Simulation summary

We ran GGA-PBEsol on D022 Ni₃V and found that its electrical resistivity due to phonon scattering at 300 K along the least resistive direction is 13.46 micro-ohm cm, its ratio of the largest to the smallest principal resistivity is 1.05, its Ziman resistivity ρe-ph at T = 77 K is 1.30 micro-ohm cm, its phonon-limited (1/ρ)(dρ/dT) at T = 300 K is 0.392 % per K, its Drude relaxation time at 300 K is 23.7 fs and its PBEsol plasma energy is 3.86 eV.